Calculated properties

Ti6PdSb2 (P31m), neutral Ti vacancy (13-fold site), 27-atom cell, from the pure elements by r2SCAN-L (remark: doubtful: it includes the strain energy of another functional's geometry) => formation energy 1.99 eV
Cs1 Sc1 Se1 Te2 Zn1 (Cmcm) by r2SCAN+rVV10 => quadrupole coupling size (Zn) 5.10 MHz, highest NQR line (Zn) 1.51 MHz, field gradient Vzz (Sc) 2.17 ×10²¹ V/m², field gradient's asymmetry (Sc) 0.38, quadrupole coupling size (Sc) 11.6 MHz, highest NQR line (Sc) 2.44 MHz
Na2 Np1 O6 Sr2 (C2/m) by r2SCAN+U => net magnetic moment 0.09 μB per atom
Cr2AlC MAX phase (P63/mmc), (10-11) surface, ending in Cr over C and, on the other side, ending in Al over Cr and C by r2SCAN => mean surface energy 2.11 J/m², mean tensile surface stress averaged over directions 1.3 N/m
Bi1 Ga1 Ir2 S6 (P2_1/m), Ir-on-Ga antisite (Ir_{Ga}) by r2SCAN with HSE06 band edges (remark: further charges may be stable) => zero phonon line (hole capture at charge -2) 1.05 eV, relaxation energy (hole capture at charge -2) 0.28 eV, mean phonon energy (hole capture at charge -2) 17 meV, lower bound on the Huang Rhys factor (hole capture at charge -2) 16.8, classical barrier to nonradiative capture (hole capture at charge -2) 0.52 eV, emission peak if radiative (hole capture at charge -2) 0.77 eV
Cs1 F1 H1 (C2/m), [100] axis strained uniaxially by +0.75% by CAM-B3LYP => calculated band gap 10.30 eV
ordered Sn0.4Si0.1Ge0.5 (R3m) by rev-vdW-DF2 => volume 28.1 Å³ per atom
B2 Ca3 Ga1 Ni6 (R-3m) by r2SCAN => electrons per atom (filled shells, Ni 3d) 8.9, band centre from the Fermi level (filled shells, Ni 3d) -2.19 eV, electrons per atom (filled shells, Ga 4s) 1.4, band centre from the Fermi level (filled shells, Ga 4s) -6.81 eV, electrons per atom (filled shells, Ga 4p) 3.1, band centre from the Fermi level (filled shells, Ga 4p) -2.45 eV
F1 La1 Te1 (P6_3/mmc), hole transport by r2SCAN with spin–orbit coupling (remark: The undoped crystal's own electrons and holes change the coefficient by 10 μV/K or more up to 10¹⁸ per cm³ at 900 K, and the second set's often at heavier doping and lower temperature too. Those values hang on the gap, and on giving electrons and holes the same relaxation time. r2SCAN usually makes a gap too narrow. HSE06 gives these bands a gap of 1.36 eV) => highest power factor over relaxation time (300 K) 4.0 ×10¹⁰ W/(m K² s), highest power factor over relaxation time (600 K) 14 ×10¹⁰ W/(m K² s), highest power factor over relaxation time (900 K) 29 ×10¹⁰ W/(m K² s)
Au1 Pd2 Zn3 (P4/mmm), neutral Zn-on-Pd antisite (Zn_{Pd}), 24-atom cell, chemical potentials of the pure elements by PET-OMAD-S (machine-learned potential) => formation energy 1.15 eV
PtTi3S8 (R-3m) by HSE06 => calculated band gap 0.79 eV
Ca2 Cu1 Ge4 Ir3 (P-4m2) by r2SCAN => volume 17.9 Å³ per atom
Ga3 Sr1 Zn1 (I4mm) by r2SCAN => states at the Fermi level 0.30 per eV per atom
L10 MnPd (P4/mmm) by r2SCAN => formation energy -0.55 eV per atom
As3 Cd2 Sb1 Sn2 (100) (C2), terminated by half a layer of As, with CdSn beneath by r2SCAN+rVV10 => tensile surface stress averaged over directions 0.9 N/m
Sr4CoIr3O12 (P-1) by r2SCAN+U => bulk modulus 167 GPa